At the HSE06 hybrid DFT level, Cu2Mg(PO4)2 (P1) shows a free path beyond which half of the heat is carried at 300 K by the Boltzmann equation in HSE06 of 49.0 nm and a share of the heat-carrying phonons' scattering that is by four-phonon collisions at 300 K by the Boltzmann equation in HSE06 of 9.2 %.